GdFeNi4 [No. 51], (001)-oriented surface by r2SCAN => surface energy per unit area 1.98 J/m²
C12H6N4O2Zn [No. 7] by r2SCAN+rVV10 => NN C–H separation 1.08 Å, NN C–O separation 1.27 Å, closest N–N contact distance 1.29 Å, NN C–N separation 1.34 Å, closest C–C contact distance 1.37 Å, NN Zn–O separation 1.95 Å
CrV6Sb3O24 [No. 146] by HSE06 => largest absolute integrated magnetization in any Cr atomic sphere 2.38 Bohr magnetons
Cs3Mg2HgCl9 [No. 164] by r2SCAN+rVV10 => ab-plane hole mass 2.0 m0, hole effective mass along [001] 6.7 m0